First-principles data

Task: estimate the r²SCAN+rVV10 result for NaC4 (Pmma).
Answer: unit-cell volume (10 atoms) 104.0 Å³ and volume per atom 10.40 Å³